Computed values

AgMg6Sc3 in P21/m | r2SCAN | net magnetization 0.048 T | spin polarisation at the Fermi level 17 %